Crystal  Space group  Method  Result
sodium cerium plutonium sulfide Na3Ce2PuS6  C2/m, monoclinic  r2SCAN  Bader volume averaged over Na sites 9.7 Å³; Bader volume averaged over Ce sites 20.3 Å³; Bader volume averaged over Pu sites 20.7 Å³; Bader volume averaged over S sites 34.1 Å³
lead gallium niobium oxide PbGaNbO5  C2/c, monoclinic  r2SCAN  Bader volume averaged over Pb sites 21.2 Å³; Bader volume averaged over Ga sites 8.9 Å³; Bader volume averaged over Nb sites 8.9 Å³; Bader volume averaged over O sites 14.4 Å³
Rh-Ir-Pd compound Rh5IrPd2  I4/mmm, tetragonal  r2SCAN  Bader volume averaged over Rh sites 13.7 Å³; Bader volume averaged over Ir sites 14.9 Å³; Bader volume averaged over Pd sites 14.6 Å³
Ca-In-Ga compound CaIn3Ga  C2/m, monoclinic  r2SCAN  Bader volume averaged over Ca sites 15.5 Å³; Bader volume averaged over In sites 28.5 Å³; Bader volume averaged over Ga sites 24.1 Å³
cubic perovskite CoH3Mg  -  r2SCAN  Bader volume averaged over Mg sites 5.5 Å³; Bader volume averaged over Co sites 12.4 Å³; Bader volume averaged over H sites 6.0 Å³
K3O9S3Sb7  P6_3, hexagonal  r2SCAN  Bader volume averaged over K sites 19.5 Å³; Bader volume averaged over Sb sites 22.1 Å³; Bader volume averaged over O sites 16.0 Å³; Bader volume averaged over S sites 31.4 Å³
francium uranium sulfide Fr2US4  I4/mmm, tetragonal  r2SCAN+rVV10  Bader volume averaged over Fr sites 42.9 Å³; Bader volume averaged over U sites 17.4 Å³; Bader volume averaged over S sites 32.3 Å³
SrCu2O3  Cmmm  r2SCAN  Bader volume averaged over Sr sites 15.8 Å³; Bader volume averaged over Cu sites 12.2 Å³; Bader volume averaged over O sites 13.0 Å³
Ba2Pd2Sn  Fdd2  r2SCAN  Bader volume averaged over Ba sites 28.2 Å³; Bader volume averaged over Pd sites 27.2 Å³; Bader volume averaged over Sn sites 31.8 Å³
V-Fe-Ga compound VFe4Ga  Cmmm, orthorhombic  r2SCAN  Bader volume averaged over V sites 10.6 Å³; Bader volume averaged over Fe sites 12.4 Å³; Bader volume averaged over Ga sites 13.7 Å³
yttrium magnesium carbide Y3MgC4  Immm, orthorhombic  r2SCAN  Bader volume averaged over Y sites 15.1 Å³; Bader volume averaged over Mg sites 5.9 Å³; Bader volume averaged over C sites 15.8 Å³
AsGaGeSe  P3m1, trigonal  r2SCAN+rVV10  Bader volume averaged over Ga sites 16.3 Å³; Bader volume averaged over Ge sites 20.9 Å³; Bader volume averaged over As sites 29.0 Å³; Bader volume averaged over Se sites 31.6 Å³
Ba-Zn-Al compound Ba2Zn3Al  Fmmm, orthorhombic  r2SCAN  Bader volume averaged over Ba sites 31.1 Å³; Bader volume averaged over Zn sites 29.0 Å³; Bader volume averaged over Al sites 27.3 Å³
Ba-Pd-Sn compound BaPd3Sn2  P6/mmm, hexagonal  r2SCAN  Bader volume averaged over Ba sites 26.9 Å³; Bader volume averaged over Pd sites 22.4 Å³; Bader volume averaged over Sn sites 20.8 Å³
zinc titanium tin oxide Zn2Ti2SnO7  Cmcm, orthorhombic  r2SCAN  Bader volume averaged over Zn sites 10.4 Å³; Bader volume averaged over Ti sites 8.4 Å³; Bader volume averaged over Sn sites 20.3 Å³; Bader volume averaged over O sites 15.0 Å³
ruthenium platinum copper silicide RuPtCuSi  F-43m, cubic  r2SCAN  Bader volume averaged over Ru sites 14.9 Å³; Bader volume averaged over Pt sites 17.3 Å³; Bader volume averaged over Cu sites 9.4 Å³; Bader volume averaged over Si sites 9.7 Å³
C15 HfNi2  -  r2SCAN  Bader volume averaged over Hf sites 13.6 Å³; Bader volume averaged over Ni sites 13.4 Å³
Cu2CdSnS4  Pmn21  r2SCAN  Bader volume averaged over Cu sites 14.2 Å³; Bader volume averaged over Cd sites 19.8 Å³; Bader volume averaged over Sn sites 18.9 Å³; Bader volume averaged over S sites 25.6 Å³
Cl8CsH2P  P-1, triclinic  r2SCAN+rVV10  Bader volume averaged over Cs sites 35.6 Å³; Bader volume averaged over P sites 7.0 Å³; Bader volume averaged over H sites 3.8 Å³; Bader volume averaged over Cl sites 29.7 Å³
rubidium erbium beryllium selenide RbErBeSe3  Cmcm, orthorhombic  r2SCAN+rVV10  Bader volume averaged over Rb sites 27.8 Å³; Bader volume averaged over Er sites 15.0 Å³; Bader volume averaged over Be sites 2.6 Å³; Bader volume averaged over Se sites 37.8 Å³
Sr-La-Mg-In compound SrLaMgIn  P4mm, tetragonal  r2SCAN  Bader volume averaged over Sr sites 23.4 Å³; Bader volume averaged over La sites 29.8 Å³; Bader volume averaged over Mg sites 36.4 Å³; Bader volume averaged over In sites 43.2 Å³
BaTi4O6  Pmm2  r2SCAN+U  Bader volume averaged over Ba sites 21.1 Å³; Bader volume averaged over Ti sites 9.9 Å³; Bader volume averaged over O sites 12.3 Å³
gadolinium iridium oxide Gd2Ir2O7  Fd-3m, cubic  r2SCAN  Bader volume averaged over Gd sites 13.9 Å³; Bader volume averaged over Ir sites 12.7 Å³; Bader volume averaged over O sites 11.6 Å³
Ta6W5Mn  Immm  r2SCAN  Bader volume averaged over Ta sites 15.0 Å³; Bader volume averaged over W sites 19.1 Å³; Bader volume averaged over Mn sites 14.1 Å³